PET-OMat-S (machine-learned potential) gives LaLiSTe (R-3m) a unit cell volume (hexagonal axes, 24 atoms) of 668.7 Å³ and a volume per atom of 27.86 Å³.

r²SCAN predicts that SnVAsO6 (P312) (remark: not the ground state) has a unit cell volume of 93.61 Å³, a number of formula units Z of 1 and a volume per atom of 10.40 Å³.

MACE-MPA-0 (machine-learned potential) gives La4Pt3O10 (I4/mmm) a cell volume V of 476.3 Å³ and a number of atoms in the cell of 34.

PBE+D3(BJ) predicts that Cd2Zn3O5 (Cm) has a volume of the unit cell of 275.9 Å³ and a number of formula units Z of 2.

PET-MAD-S 1.6 (machine-learned potential) predicts that LiZrCu4 (F-43m) has a unit cell volume (Z = 4) of 328.7 Å³.

GGA-PBEsol predicts that NbZn (P4/nmm) has a cell volume of 65.08 Å³ and a number of formula units Z of 2.

GGA-PBEsol gives PbTe (lead telluride) (Cmcm) a cell volume (8 atoms) of 271.1 Å³ and a volume per atom of 33.89 Å³.

MACE-MPA-0 (machine-learned potential) predicts that SrCu6F8 (R-3) has a unit-cell volume (hexagonal axes, 45 atoms) of 586.9 Å³ and a volume per atom of 13.04 Å³.

HISS gives Fe4Cu5 (I4/mmm) (remark: doubtful: it relaxed to a cell whose proportions differ from the given one's by over 8%) a volume of the unit cell (18 atoms) of 234.3 Å³.

GGA-PBE gives CsLaSb2O7 (P4/mmm) a conventional cell volume of 181.0 Å³, a number of formula units Z of 1 and a volume per atom of 16.46 Å³.

rVV10 predicts that Hf2Br5Cl (Amm2) has a volume of the conventional unit cell of 471.1 Å³ and a number of formula units Z of 2.

PET-OMAD-S (machine-learned potential) gives Sb4In2Se7SCl2 (P1) a conventional cell volume of 388.3 Å³ and a number of formula units Z of 1.